Simulation summary

formula  space group  functional  remark  total spin moment [μB per formula unit]
LiBa3Ru2O9  Cmcm  r2SCAN  the magnetic order is undecided  0.00
CoCuGa2Ir2Ti2  P-4m2, tetragonal  HISS  other calculations of this phase find no net moment  0.97
AgCrTe2  R3m, rhombohedral  PBE+rVV10L+U  other calculations of this phase find no net moment  3.02
MoO3  Pm  r2SCAN+rVV10  -  0.00
double perovskite Ba2NbO6Sc  -  r2SCAN  -  0.00
Cu3GaIn2  P6/mmm, hexagonal  PBEsol  -  0.00
TiSiO4  Cmcm  r2SCAN  -  0.00
AuF4Fe  I4/mcm, tetragonal  PBE+U  -  0.00
CsIr8Sb2Ti2  Amm2, orthorhombic  r2SCAN  -  0.00
AlAu3Ti  Pm-3m, cubic  r2SCAN  -  0.00
As3Ga4S2Tl  P-4m2, tetragonal  r2SCAN+rVV10  -  0.00
F8Fe2Mn3O2  P2_1, monoclinic  r2SCAN+U  the magnetic order is undecided  0.00